Computed values

Pt in place of Ni at the interface of NiGe(010) on Ge(001), 1.55×10¹⁴ per cm²; HSE06 (remark: an idealized interface; the same calculation in r2SCAN failed its lab check); barrier height for electrons (ΦB,n) 0.61 eV; p-type Schottky barrier height 0.14 eV
CoZnHgF6 (P-31c); r2SCAN+U; conduction-band effective mass parallel to the ab plane 0.48 m_e; electron effective mass me* along the c direction 0.49 m_e
C16H13ClO3S (P-1); r2SCAN+rVV10; ΔE_hull 230 meV atom⁻¹; E_coh per atom 5.06 eV per atom; D_calc 1.53 g/cm3
interface of In0.375Al0.625As with GaAs0.8125Sb0.1875, (001) orientation, at the in-plane lattice constant of GaAs; HSE06 + spin-orbit coupling; Ec(GaAs0.8125Sb0.1875) - Ec(In0.375Al0.625As) -0.201 eV; Ev(In0.375Al0.625As) - Ev(GaAs0.8125Sb0.1875) -0.525 eV; theoretical energy gap of In0.375Al0.625As 1.72 eV; theoretical energy gap of GaAs0.8125Sb0.1875 0.989 eV
SnZrO4 (Pmn21); HSE06; theoretical electronic band gap 3.81 eV
ordered InP0.25As0.75 (Cm), (010) face, 4.3 Å thick film; LDA; surface electron affinity 3.67 eV
NiCoMg14 (Amm2); r2SCAN; Mg–Ni nearest-neighbor distance 2.66 Å; Mg–Co nearest-neighbor distance 2.73 Å; closest Mg–Mg contact distance 2.92 Å
defect chalcopyrite In2HgTe4; r2SCAN+rVV10; phonon free energy at 50 K 16 meV atom⁻¹; phonon free energy at 100 K 7 meV atom⁻¹; phonon free energy at 200 K -25 meV atom⁻¹; phonon free energy at 298 K -70 meV atom⁻¹; phonon free energy at 600 K -250 meV atom⁻¹; phonon free energy at 1000 K -549 meV atom⁻¹
HfInS2 (P3m1); r2SCAN+rVV10; interband part of Im ε(ω) at a photon energy of 3 eV 10; interband part of Im ε(ω) at a photon energy of 5 eV 5.5
NaCl-type SrSe; optB88-vdW; length of lattice vector a 6.261 Å [experiment: a = 6.23 Å (cF8)]
AuRh2Si4 (R-3m); r2SCAN; CIELAB lightness 72; color coordinate a* 1; colour coordinate b* 0.00; C* value in CIELAB color space 1
Pd(111) on β-gallia-type Ga2O3(100); r2SCAN+rVV10 with HSE06 band edges; n-type Schottky barrier height 1.07 eV [experiment: Pd on Ga2O3 (β): Schottky barrier for electrons = 1.28 eV (single crystal, (010) face, 300 K, C-V)]
Zn3Sr2As2O2 (I4/mmm); r2SCAN; high-frequency dielectric constant ε∞ 8.09; ionic dielectric constant ε_ion 14.6; n 2.84; double refraction 0.230; R (below Eg) 0.230; electronic polarizability 26.5 Å³ per formula unit
RhAgZn4 (C2/m); r2SCAN; E_f -0.19 eV per atom
InFeBa2O5 (Cmc21); r2SCAN+U; heat capacity per unit mass at constant volume and 298 K 0.361 J/g·K
bilayer CoNiTe4; r2SCAN+rVV10 (remark: this method failed a lab check: work of separation); work of separation 0.707 J/m2
V2Zn3TeO10 (P21/c); r2SCAN; inverse volume compressibility 66.6 GPa
Bi3Ba4 (I-43d); r2SCAN+rVV10; ħω_p (intraband, unscreened) 1.50 eV; lowest plasmon frequency 9.20 eV; total solar absorptance of an opaque surface 69 %; fraction of daylight transmitted by a 10-nm-thick film 42 %; mean imaginary part of the interband dielectric function from 800 to 2500 nm 6.7
C16H16FNO3 (P21); r2SCAN+rVV10; effective mass mn* for electrons 4° away from the a axis 5.6 m_e; electron effective mass at 4° from the normal to the ab plane 48 m_e
Sn2TiS3Se3 (R3); r2SCAN+D3(BJ) (remark: doubtful: the gap is so narrow that the bands may be inverted); electron effective mass 0.55 m_e
Cr2Ra2KF11 (I4/mmm); r2SCAN+U; electron effective mass 5.70 m_e
ordered Si0.5Ge0.125Sn0.375 (Pmm2), under 0.5 GPa; HSE06; minimum optical phonon frequency ω_min at the Γ point (imaginary modes negative) 69.27 cm-1
Y3ONS2 (C2/m); r2SCAN; magnetization M 0.00 μB/atom
Mg2PSe (Cm); r2SCAN shifted to the HSE06 gap; long-wavelength limit of the optical refractive index n∞ 2.35; high-frequency dielectric constant ε∞ 5.51; n at 589 nm 2.52; long-wavelength refractive-index anisotropy 0.211; 589 nm birefringence 0.239; E_onset (direct absorption, α = 1/μm) 2.55 eV
Fe5Pd (P-3m1); PBEsol; D_calc 8.827 g/cm3; average nearest-neighbour interatomic distance 2.500 Å; length of lattice vector a 2.623 Å; cell length c 12.18 Å; ⟨dNN⟩ (Fe site, 12-fold coordination) 2.567 Å
ordered InTe0.75Se0.25 (Pmn21); r2SCAN+rVV10; electric field gradient (EFG) Vzz at selenium nuclei -21.4 ×10²¹ V/m²; asymmetry parameter η of the Se EFG tensor 0.63
Fe7Pt (Im-3m); r2SCAN; logarithmic volume derivative of the magnetic moment 0.40; inverse volume compressibility 194 GPa
AlGa3Ca (I4mm); r2SCAN; theoretical electronic band gap 0.00 eV
BaSrS2 (P4/nmm); r2SCAN+rVV10; average on-site force constant of Ba 87 N/m; average on-site force constant of Sr 70 N/m; average on-site force constant of S 70 N/m
GeNb2O6 (Cc), Ga substituting for Ge, in the growth regime where the defect forms most readily; r2SCAN with HSE06 band edges; formation energy (EF = Eg/2) 1.26 eV
Mn2RaAs2 (I4/mmm); r2SCAN+rVV10; ΔE_hull 0.0 meV atom⁻¹; E_coh per atom 3.90 eV per atom; D_calc 6.75 g/cm3; spin-orbit-corrected formation energy per atom -0.954 eV per atom
SbCl3 (Pnma); r2SCAN+rVV10; bulk modulus divided by modulus of rigidity 1.51; longitudinal acoustic velocity 2.48 km s⁻¹; shear wave velocity 1.47 km s⁻¹; Debye-averaged speed of sound 1.63 km s⁻¹; Debye temp. 159 K; glass limit of κ_lat 0.32 W/m-K